Computed values

formula; symmetry; method; result
ScNi12Sn3; P4/mmm, tetragonal; r2SCAN; "energy above the hull (EAH) 23 meV/atom; E_coh per atom 4.54 eV per atom; DOS(E_F) 0.58 per eV per atom; unenhanced Sommerfeld coefficient γ 21.9 mJ/(mol K²); density 9.17 g/cm^3; formation energy E_f calculated with spin–orbit coupling (SOC) -0.186 eV per atom"
CaIrAl6; P4/mmm, tetragonal; r2SCAN; "energy above the hull (EAH) 72 meV/atom; E_coh per atom 4.31 eV per atom; DOS(E_F) 0.33 per eV per atom; unenhanced Sommerfeld coefficient γ 6.16 mJ/(mol K²); density 4.25 g/cm^3; formation energy E_f calculated with spin–orbit coupling (SOC) -0.462 eV per atom"
Y2FeAl4Ge2; I4/mmm, tetragonal; r2SCAN; "energy above the hull (EAH) 0.0 meV/atom; E_coh per atom 4.48 eV per atom; DOS(E_F) 0.36 per eV per atom; unenhanced Sommerfeld coefficient γ 7.74 mJ/(mol K²); density 4.84 g/cm^3"
Y2Rh2Al3; C2/m, monoclinic; r2SCAN; "energy above the hull (EAH) 21 meV/atom; E_coh per atom 5.17 eV per atom; DOS(E_F) 0.46 per eV per atom; unenhanced Sommerfeld coefficient γ 7.63 mJ/(mol K²); density 5.79 g/cm^3"